First-principles data

Task: estimate the r2SCAN meta-GGA result for ordered Mg2Sn0.25Si0.75 in No. 221 (remark: doubtful: it includes the strain energy of another functional's geometry).
Answer: formation energy per atom -0.20 eV/atom

Task: estimate the r2SCAN meta-GGA result for B2CrIr2Ti in No. 189.
Answer: formation energy per atom -0.66 eV/atom

Task: estimate the r2SCAN meta-GGA result for InLiS2 in No. 26.
Answer: formation energy per atom -1.13 eV/atom

Q: What does r2SCAN meta-GGA give for Sc2GaC in P63/mmc?
A: The formation energy per atom is -0.62 eV/atom.

Q: What does r2SCAN meta-GGA give for NaO8S2Tm in No. 11?
A: The formation energy per atom is -2.25 eV/atom.

Q: What does r2SCAN+U give for O1-NiO2 in P-3m1?
A: The formation energy per atom is -0.69 eV/atom.

Task: estimate the r2SCAN meta-GGA result for O4SnTi in No. 109.
Answer: formation energy per atom -2.55 eV/atom

Q: What does r2SCAN meta-GGA give for F6Li2Si in No. 146?
A: The formation energy per atom is -3.35 eV/atom.
In the lab, F6Li2Si (P321) shows a formation enthalpy of -2880 kJ/mol (298.15 K).

Q: What does DFT (PBE) give for Ni5Y in No. 191?
A: The formation energy per atom is -0.33 eV/atom.
As measured, Ni5Y (P6/mmm) has a formation enthalpy of -204 kJ/mol (298 K, aluminium solution calorimetry).

Q: What does PBE+U give for Cr2O4Si in No. 70?
A: The formation energy per atom is -2.45 eV/atom.

Task: estimate the HSE06 hybrid DFT result for CsCuS in No. 63.
Answer: formation energy per atom -0.90 eV/atom

Task: estimate the r2SCAN meta-GGA result for Ba2GaInO5 in No. 74.
Answer: formation energy per atom -2.47 eV/atom

Task: estimate the r2SCAN meta-GGA result for NRe3 in No. 187.
Answer: formation energy per atom -0.10 eV/atom

Task: estimate the r2SCAN meta-GGA result for ordered Ga0.5Al0.5Sb in No. 166.
Answer: formation energy per atom 0.05 eV/atom

Task: estimate the r2SCAN meta-GGA result for Tl2SnF6 in P-3m1.
Answer: formation energy per atom -2.46 eV/atom

Task: estimate the r2SCAN0 result for monoclinic CsLiO4S.
Answer: formation energy per atom -2.10 eV/atom

Task: estimate the r2SCAN meta-GGA result for H6Mg2Rh in No. 87.
Answer: formation energy per atom -0.27 eV/atom

Task: estimate the r2SCAN+rVV10 result for FeNa5S4 in No. 11.
Answer: formation energy per atom -1.14 eV/atom

Task: estimate the DFT-LDA result for ordered NiGe0.5Si0.5 in No. 11.
Answer: formation energy per atom -0.42 eV/atom

Q: What does r2SCAN+rVV10 give for S3Y2 in No. 62?
A: The formation energy per atom is -2.43 eV/atom.
In the lab, S3Y2 (P21/m) shows a formation enthalpy of -1180 kJ/mol (298 K).

Task: estimate the r2SCAN meta-GGA result for BeK2Sb2Sn in No. 6.
Answer: formation energy per atom -0.34 eV/atom

Q: What does r2SCAN+rVV10 give for LiS2Sb in No. 9?
A: The formation energy per atom is -0.76 eV/atom.

Q: What does HSE06+D3 give for AlInS3 in No. 9?
A: The formation energy per atom is -0.97 eV/atom.

Q: What does DFT (PBE) give for HfPt6Sc in No. 194?
A: The formation energy per atom is -1.04 eV/atom.

Q: What does r2SCAN meta-GGA give for KIrF6 in P42/m?
A: The formation energy per atom is -2.13 eV/atom.

Task: estimate the r2SCAN meta-GGA result for HRhZr2 in No. 140.
Answer: formation energy per atom -0.62 eV/atom

Q: What does r2SCAN meta-GGA give for BGaH4 in No. 160?
A: The formation energy per atom is 0.09 eV/atom.

Task: estimate the r2SCAN meta-GGA result for MgTi2CrPd2 in P4/mmm.
Answer: formation energy per atom -0.45 eV/atom

Task: estimate the r2SCAN meta-GGA result for AgBaGe3 in No. 107.
Answer: formation energy per atom -0.34 eV/atom

Q: What does r2SCAN meta-GGA give for CrHfO4Rb2 in No. 10?
A: The formation energy per atom is -2.40 eV/atom.

Q: What does r2SCAN+rVV10 give for rock-salt BiPr?
A: The formation energy per atom is -1.22 eV/atom.
Experiment gives BiPr (Fm-3m) a formation enthalpy of -47.8 kcal/mol (NaCl type).

Q: What does r2SCAN meta-GGA give for N2UV2 in No. 166?
A: The formation energy per atom is -1.09 eV/atom.